Compound & Space group & Case & Method & Defect formation energy of the +1 charge state for E$_F$ at the valence band edge [eV] & Defect formation energy of the 0 charge state for E$_F$ at the valence band edge [eV] & Defect formation energy of the -1 charge state for E$_F$ at the valence band edge [eV] & Defect formation energy of the -2 charge state for E$_F$ at the valence band edge [eV] & Defect formation energy of the -3 charge state for E$_F$ at the valence band edge [eV] \\
\hline
BiIn3Te6 & P21/m & Fe on In's site, site 2e at 0.21 0.25 0.94, in the growth that favours it most & r2SCAN+rVV10 with HSE06 band edges & 0.49 & 0.36 & 0.81 & 1.41 & 1.95 \\